Computed values

1. intermetallic Y$_2$Cu$_3$Ga (No. 69): r²SCAN formation energy relative to the convex hull 39 meV per atom, cohesive energy per atom 4.17 eV per atom, D(E$_F$) 0.62 per eV per atom, γ$_{band}$ 8.82 mJ/(mol K²), calculated density 6.41 g/cm³
2. intermetallic TiNbWRu (No. 47): PBEsol+DMFT electronic specific heat coefficient 6.080 mJ/(mol K²)
3. lanthanum copper silicide LaCu$_2$Si$_2$ (No. 69): PBEsol orientation-averaged linear thermal expansion coefficient α$_L$(300 K) 10.84 ×10⁻⁶ K⁻¹, Grüneisen coefficient at a temperature of 300 K 1.679, isobaric heat capacity at room temperature 116.85 J/(mol K), entropy at 298.15 K 149.45 J/(mol K)
4. RbSF5 (Pnma): harmonic phonons in HSE06 (as a correction to r2SCAN's) (remark: relaxed again to an a axis 7% longer than its try's) ω$_{upper}$/ω$_{lower}$ of the lowest phonon gap (HSE06, 1 if none) 1.96, harmonic ZPVE at the HSE06 level 53.0 meV per atom, HSE06 vibrational entropy S$_{vib}$ at 298 K 221.9 J/(mol K), lattice heat capacity at 298 K from HSE06 harmonic phonons 142.1 J/(mol K)
5. B$_{37}$N$_{35}$ (No. 6): r2SCAN+rVV10, harmonic ratio of upper to lower edge energy of the lowest-energy phonon gap with the r2SCAN meta-GGA (taken as 1 if gapless) 1, E$_{ZPE}$ (r2SCAN) 154.5 meV per atom, harmonic vibrational entropy at 298 K from r2SCAN 533 J/(mol K)
6. SrLa2Ge6 (P6/mmm): r²SCAN formation energy relative to the convex hull 69 meV per atom, cohesive energy per atom 4.29 eV per atom, D(E$_F$) 0.52 per eV per atom, γ$_{band}$ 10.98 mJ/(mol K²), calculated density 6.02 g/cm³
7. amorphous hafnium tantalum lanthanum oxide (Ta/(Hf+Ta+La) = 0.35, La/(Hf+Ta+La) = 0.25): r2SCAN+rVV10 (remark: a learned potential made the glass) phonon entropy S$_{ph}$ (T = 300 K) 2.59 k_B per atom, zero point energy E$_{ZP}$ 65.8 meV per atom
8. titanium indium hydride Ti$_6$In$_2$H (No. 225): r²SCAN formation energy relative to the convex hull 6 meV per atom, cohesive energy per atom 4.18 eV per atom, D(E$_F$) 0.75 per eV per atom, γ$_{band}$ 15.93 mJ/(mol K²), calculated density 5.92 g/cm³
9. Mo3Cr3Ga2 (Pmm2): r²SCAN formation energy relative to the convex hull 115 meV per atom, cohesive energy per atom 4.14 eV per atom, D(E$_F$) 0.47 per eV per atom, γ$_{band}$ 8.80 mJ/(mol K²), calculated density 8.56 g/cm³
10. amorphous Ta76Ti14Si10 oxide: r2SCAN+rVV10 (remark: a learned potential made the glass) phonon entropy S$_{ph}$ (T = 300 K) 2.35 k_B per atom, zero point energy E$_{ZP}$ 75.1 meV per atom
11. intermetallic Zr$_2$PtZn$_{16}$ (No. 160): r²SCAN formation energy relative to the convex hull 10 meV per atom, cohesive energy per atom 2.40 eV per atom, D(E$_F$) 0.29 per eV per atom, γ$_{band}$ 12.9 mJ/(mol K²), calculated density 8.46 g/cm³, ΔE$_f$ with SOC -0.258 eV per atom
12. SrTiIr (P4/nmm), (100) surface, 6.4 Å film: PBEsol+DMFT electronic specific heat coefficient 8.403 mJ/(mol K²)
13. strontium silver fluoride Sr$_3$AgF$_7$ (No. 63): r²SCAN Cv (T = 50 K) 67 J/(mol K), Cv (T = 100 K) 151 J/(mol K), Cv (T = 200 K) 228 J/(mol K), Cv (T = 298 K) 251 J/(mol K), Cv (T = 600 K) 268 J/(mol K), Cv (T = 1000 K) 272 J/(mol K)
14. intermetallic Ca$_4$LaZn$_5$ (No. 123): r²SCAN formation energy relative to the convex hull 30 meV per atom, cohesive energy per atom 2.21 eV per atom, D(E$_F$) 0.68 per eV per atom, γ$_{band}$ 16.0 mJ/(mol K²), calculated density 4.18 g/cm³
15. intermetallic La$_3$Cu$_8$Ga$_3$ (No. 12): r²SCAN formation energy relative to the convex hull 44 meV per atom, cohesive energy per atom 3.98 eV per atom, D(E$_F$) 0.51 per eV per atom, γ$_{band}$ 16.8 mJ/(mol K²), calculated density 7.56 g/cm³
16. cobalt palladium telluride CoPd$_5$Te (No. 123): r²SCAN formation energy relative to the convex hull 31 meV per atom, cohesive energy per atom 4.08 eV per atom, D(E$_F$) 0.34 per eV per atom, γ$_{band}$ 5.53 mJ/(mol K²), calculated density 10.28 g/cm³, ΔE$_f$ with SOC -0.140 eV per atom
17. SrLiC$_3$O$_3$N$_3$ (No. 15): r²SCAN Cv (T = 50 K) 25 J/(mol K), Cv (T = 100 K) 64 J/(mol K), Cv (T = 200 K) 114 J/(mol K), Cv (T = 298 K) 151 J/(mol K), Cv (T = 600 K) 216 J/(mol K), Cv (T = 1000 K) 248 J/(mol K)
18. intermetallic BaPt$_6$Ga$_{12}$ (No. 166): r²SCAN formation energy relative to the convex hull 39 meV per atom, cohesive energy per atom 4.33 eV per atom, D(E$_F$) 0.22 per eV per atom, γ$_{band}$ 9.7 mJ/(mol K²), calculated density 10.7 g/cm³, ΔE$_f$ with SOC -0.622 eV per atom
19. YCu2Sb2O4S2 (I4/mmm): r2SCAN+rVV10 formation energy relative to the convex hull 31 meV per atom, cohesive energy per atom 4.84 eV per atom, D(E$_F$) 0.23 per eV per atom, γ$_{band}$ 6.1 mJ/(mol K²), calculated density 5.94 g/cm³, ΔE$_f$ with SOC -1.580 eV per atom
20. CHKN$_2$ (potassium hydrogen cyanamide) (No. 19): r2SCAN+rVV10 lattice vibrational entropy at 50 K 12.5 J/(mol K), lattice vibrational entropy at 100 K 37.5 J/(mol K), lattice vibrational entropy at 200 K 77.5 J/(mol K), lattice vibrational entropy at 298 K 106.0 J/(mol K), lattice vibrational entropy at 600 K 167.0 J/(mol K), lattice vibrational entropy at 1000 K 219.5 J/(mol K)
21. FrLuCuS3 (Cmcm): r2SCAN+rVV10 formation energy relative to the convex hull 16 meV per atom, D(E$_F$) 0.51 per eV per atom, γ$_{band}$ 7.26 mJ/(mol K²), calculated density 6.00 g/cm³, ΔE$_f$ with SOC -1.467 eV per atom
22. sodium lanthanum cerium sulfide Na$_4$La$_3$CeS$_8$ (No. 166): r2SCAN+rVV10 Cv (T = 50 K) 107 J/(mol K), Cv (T = 100 K) 251 J/(mol K), Cv (T = 200 K) 350 J/(mol K), Cv (T = 298 K) 376 J/(mol K), Cv (T = 600 K) 394 J/(mol K), Cv (T = 1000 K) 397 J/(mol K)
23. nickel rhodium silicide Ni$_3$RhSi$_4$ (No. 6): PBEsol+DMFT at 600 K with a fixed double counting share of the density of states projected onto magnetic ions at the poorer gap edge in dynamical mean-field theory (0 if there is no gap or a wide band sets it) 0.00 %, electronic heat capacity coefficient by DMFT 4.8 mJ/(mol K²)
24. Cs$_3$BP$_2$ (No. 15): r2SCAN+rVV10 Cv (T = 50 K) 80.4 J/(mol K), Cv (T = 100 K) 106.8 J/(mol K), Cv (T = 200 K) 126.0 J/(mol K), Cv (T = 298 K) 133.8 J/(mol K), Cv (T = 600 K) 143.4 J/(mol K), Cv (T = 1000 K) 147.0 J/(mol K)